{"formula": "Cs3AgBr4", "sg": "Pm-3m", "xc": "r²SCAN", "volume of the unit cell [Å³]": 347.3, "number of atoms in the cell": 8}
{"formula": "Sn2BiTaO6", "sg": "P4/mmm", "xc": "r²SCAN", "cell volume (Z = 1) [Å³]": 150.2}
{"formula": "La8IrRuZn6", "sg": "Cmmm", "xc": "PET-OMat-S (machine-learned potential)", "cell volume V (Z = 2) [Å³]": 822.1, "volume per atom [Å³]": 25.69}
{"formula": "FeSiO3", "sg": "Pbca", "xc": "LAK", "cell volume (80 atoms) [Å³]": 898.4, "volume per atom [Å³]": 11.23}
{"formula": "Cd2InSb5", "sg": "C2/m", "xc": "r2SCAN+rVV10", "unit cell volume (16 atoms) [Å³]": 446.7}
{"formula": "Pd4SiGe3", "sg": "Pmm2", "xc": "HSE06", "volume of the unit cell [Å³]": 161.1, "number of formula units Z": 1}
{"formula": "Mn2NbS4", "sg": "C2/m", "xc": "r²SCAN", "remark": "doubtful: it relaxed to a cell whose proportions differ from the given one's by over 8%", "cell volume V [Å³]": 257.3, "number of atoms in the cell": 14, "volume per atom [Å³]": 18.38}
{"formula": "CoCl2 (cobalt dichloride)", "sg": "P-3m1", "xc": "rev-vdW-DF2", "cell volume V [Å³]": 59.57, "number of formula units Z": 1, "volume per atom [Å³]": 19.86}
{"formula": "Fe4B6O13", "sg": "I-42m", "xc": "r2SCAN+U+rVV10", "unit cell volume [Å³]": 425.0, "number of atoms in the cell": 46, "volume per atom [Å³]": 9.240}
{"formula": "YTa2Ge2", "sg": "I4/mmm", "xc": "PET-OMAD-S (machine-learned potential)", "conventional cell volume [Å³]": 189.7, "number of formula units Z": 2}
{"formula": "K12O3SI4", "sg": "Im-3m", "xc": "r2SCAN+rVV10", "unit cell volume (Z = 2) [Å³]": 1273, "volume per atom [Å³]": 31.83}
{"formula": "MoW5Ru2C2N2", "sg": "C2", "xc": "SOGGA", "volume of the unit cell [Å³]": 284.5, "number of atoms in the cell": 24, "volume per atom [Å³]": 11.85}
{"formula": "PtNiGeSi", "sg": "P21", "xc": "PBE", "unit-cell volume [Å³]": 115.4, "number of formula units Z": 2}
{"formula": "Li9Ti10Ni10Al11", "sg": "P-4m2", "xc": "r²SCAN", "cell volume V [Å³]": 518.0, "number of formula units Z": 1}
{"formula": "NbMoN2", "sg": "Pnnm", "xc": "PBEsol", "unit cell volume (8 atoms) [Å³]": 81.49, "volume per atom [Å³]": 10.19}
{"formula": "L21 TiCu2Al", "xc": "PBEsol", "cell volume (Z = 4) [Å³]": 210.9, "volume per atom [Å³]": 13.18}
{"formula": "Y4P3Se", "sg": "I4/mmm", "xc": "SevenNet-0 (machine-learned potential)", "unit cell volume (16 atoms) [Å³]": 372.1, "volume per atom [Å³]": 23.25}
{"formula": "KNaLi6Pb2O8", "sg": "P1", "xc": "PBEsol", "unit-cell volume (18 atoms) [Å³]": 215.3}
{"formula": "ordered Sr0.5Ca0.5Se2", "sg": "P4/nbm", "xc": "SevenNet-l3i5 (machine-learned potential)", "volume of the unit cell [Å³]": 316.0, "number of atoms in the cell": 12}
{"formula": "ordered Sn0.5Ge0.5Te", "sg": "Fdd2", "xc": "PBEsol", "unit-cell volume (32 atoms) [Å³]": 925.4}
{"formula": "C4S2F12", "sg": "P21/c", "xc": "r2SCAN+D4", "unit-cell volume (Z = 2) [Å³]": 454.3}
{"formula": "NiCuIn4", "sg": "I422", "xc": "PBE", "unit cell volume [Å³]": 234.1, "number of atoms in the cell": 12}
{"formula": "Li2Ta3Os2Al", "sg": "Pn-3m", "xc": "PBE", "volume of the conventional unit cell (Z = 2) [Å³]": 245.4, "volume per atom [Å³]": 15.34}
{"formula": "Re3Ru5", "sg": "Pmm2", "xc": "MACE-MPA-0 (machine-learned potential)", "unit cell volume [Å³]": 114.4, "number of atoms in the cell": 8}